* AgIn5Se8 (P-42m): r2SCAN+rVV10 magnetic moment 0.00 μB/formula unit
* Ir2WO7 (Pmmm): r2SCAN+rVV10 magnetic moment 0.00 μB/formula unit
* NaBa2Pt (R-3m): r²SCAN net moment 0.00 μB/formula unit
* Cu2ZnO4 (I41/a): r2SCAN+U total magnetic moment 0.00 μB/formula unit
* WRu (Pm-3m): LDA (remark: doubtful) total magnetic moment 0.01 μB/formula unit
* CsBaBr3 (Cmcm): HSEsol total magnetic moment per formula unit 0.00 μB
* YbPO4 (I41/amd): vdW-DF2 total magnetic moment 1.00 μB/formula unit
* Mg2ZnBeTe4 (I-4): r2SCAN+rVV10 total magnetic moment 0.00 μB/formula unit
* RbIrTaO6 (P4122): r²SCAN total spin moment 0.00 μB/formula unit
* Fe6Pd (P4/nmm): r²SCAN total spin moment 16.94 μB/formula unit
* MgHg2CdS4 (I-42m): r2SCAN+rVV10 magnetic moment 0.00 μB per formula unit
* Sc2Mg5Zr (I4/mmm): r²SCAN magnetic moment per formula unit 1.00 μB